Simulation summary

We ran PET-OMat-S (machine-learned potential) on P$_{2}$S$_{3}$Y$_{4}$ (No. 187) and found that its conventional cell volume is 224.5 Å³, its number of atoms in the cell is 9 and its volume per atom is 24.94 Å³.

We ran optB88-vdW on lanthanum oxyselenide (No. 164) and found that its volume of the unit cell (Z = 1) is 104.2 Å³.

We ran MACE-MPA-0 (machine-learned potential) on CuPdSrZn (No. 160) and found that its unit cell volume (hexagonal axes, 12 atoms) is 264.5 Å³.

When wurtzite gallium(III) arsenide is calculated with SevenNet-l3i5+D3(BJ) (machine-learned potential), the unit-cell volume (4 atoms) is 91.57 Å³.